## SnZn₂AuCa (#107)
r2SCAN results
unit cell volume (10 atoms): 214.5 Å³

## SnCo₄Zr (#216)
MACE-MPA-0 (machine-learned potential) results
unit cell volume (Z = 4): 328.2 Å³

## AlLiIrZr (#216)
LDA results
unit cell volume: 241.4 Å³
number of formula units Z: 4

## AlAuHf (#194)
PBEsol results
cell volume V: 105.2 Å³
number of formula units Z: 2

## ScKSSe (#160)
HSE06 results
volume of the unit cell (hexagonal axes): 294.8 Å³
number of formula units Z: 3

## tin diselenide (SnSe₂) (#136)
PBE results
cell volume V: 177.6 Å³
number of atoms in the cell: 6

## W3S4Se2 (P3m1)
r²SCAN+D3(BJ) results
volume of the conventional unit cell: 173.9 Å³
number of atoms in the cell: 9

## Ge₅Si₃ (#156)
r2SCAN results
cell volume: 346.8 Å³
number of formula units Z: 2
volume per atom: 21.68 Å³

## boron sulfide (B₂S₃) (#14)
r²SCAN+rVV10 results
unit cell volume: 787.6 Å³
number of formula units Z: 8
volume per atom: 19.69 Å³

## Cu₄YMg₃ (#123)
PBEsol results
cell volume V: 132.6 Å³
number of formula units Z: 1

## FeMn₃Li₄As₄O₁₆ (#6)
CHGNet 0.3.0 (machine-learned potential) results
remark: not the ground state
volume of the unit cell (28 atoms): 336.7 Å³

## carbon disulfide (CS₂) (#60)
HSE06+D3 results
cell volume V (Z = 4): 363.9 Å³

## CdThAsN (#129)
HSE06 results
unit cell volume (Z = 2): 163.4 Å³

## Ga₄AsN₃ (#215)
GFN1-xTB (tight binding) results
unit-cell volume: 121.6 Å³
number of atoms in the cell: 8
volume per atom: 15.20 Å³

## SnAu₄Y (#191)
r²SCAN+SOC results
unit-cell volume: 123.4 Å³
number of formula units Z: 1

## In₂Ga₂BAlAs₆ (#8)
PET-MAD-S 1.6 (machine-learned potential) results
conventional cell volume (Z = 2): 546.0 Å³